Simulation summary

Formula	Symmetry	Theory	Result
tetragonal C10H6Cl6N2Zn	P-4b2	r²SCAN+rVV10	vibrational free energy (50 K) 158 meV/atom; vibrational free energy (100 K) 156 meV/atom; vibrational free energy (200 K) 147 meV/atom; vibrational free energy (298 K) 134 meV/atom; vibrational free energy (600 K) 67 meV/atom; vibrational free energy (1000 K) -65 meV/atom
rhombohedral HfCr3GaSe8	R3m	r²SCAN	vibrational free energy (50 K) 31 meV/atom; vibrational free energy (100 K) 27 meV/atom; vibrational free energy (200 K) 8 meV/atom; vibrational free energy (298 K) -22 meV/atom; vibrational free energy (600 K) -156 meV/atom; vibrational free energy (1000 K) -393 meV/atom
monoclinic V2Mg2O7	C2/m	r²SCAN	vibrational free energy (50 K) 75 meV/atom; vibrational free energy (100 K) 74 meV/atom; vibrational free energy (200 K) 65 meV/atom; vibrational free energy (298 K) 50 meV/atom; vibrational free energy (600 K) -31 meV/atom; vibrational free energy (1000 K) -193 meV/atom
orthorhombic Ti4N3	Cmmm	r²SCAN	vibrational free energy (50 K) 72 meV/atom; vibrational free energy (100 K) 72 meV/atom; vibrational free energy (200 K) 66 meV/atom; vibrational free energy (298 K) 54 meV/atom; vibrational free energy (600 K) -19 meV/atom; vibrational free energy (1000 K) -171 meV/atom
Na2CrH2F8	C2/m	r²SCAN+U	vibrational free energy (50 K) 88 meV/atom; vibrational free energy (100 K) 86 meV/atom; vibrational free energy (200 K) 75 meV/atom; vibrational free energy (298 K) 56 meV/atom; vibrational free energy (600 K) -37 meV/atom; vibrational free energy (1000 K) -214 meV/atom
wurtzite GaSb	-	r²SCAN+rVV10	vibrational free energy (50 K) 26 meV/atom; vibrational free energy (100 K) 21 meV/atom; vibrational free energy (298 K) -37 meV/atom; vibrational free energy (600 K) -186 meV/atom; vibrational free energy (1000 K) -443 meV/atom
cubic AlOsNbMg	F-43m	r²SCAN	vibrational free energy (50 K) 43 meV/atom; vibrational free energy (100 K) 41 meV/atom; vibrational free energy (200 K) 28 meV/atom; vibrational free energy (298 K) 6 meV/atom; vibrational free energy (600 K) -104 meV/atom; vibrational free energy (1000 K) -308 meV/atom
monoclinic Na6MgS4O16	P2_1/c	r²SCAN	vibrational free energy (50 K) 84 meV/atom; vibrational free energy (100 K) 82 meV/atom; vibrational free energy (200 K) 72 meV/atom; vibrational free energy (298 K) 55 meV/atom; vibrational free energy (600 K) -31 meV/atom; vibrational free energy (1000 K) -197 meV/atom